## NaAg₃O₂ (space group Ibam)
r2SCAN results
electron mass parallel to the c-axis: 0.84 m0
me*[010]: 1.1 m0
electron effective mass me* along the a direction: 1.3 m0

## cesium niobate (space group R3m)
LDA results
lowest zone-center optical phonon frequency (negative if imaginary): 163.1 cm-1

## Ta4W2TiAl (space group P4/mmm), 2 + 2 superlattice
MS-B86bl results
cell volume per atom: 16.9 A^3/atom

## Ba2Yb(BO3)2Cl (space group P21/m)
r2SCAN results
G: 33.8 GPa
tensile modulus: 88.4 GPa
Poisson's coefficient ν: 0.31
density: 5.29 g/cm³
hydrostatic bulk modulus: 71.9 GPa
universal anisotropy index (5G_V/GR + KV/KR − 6): 1.7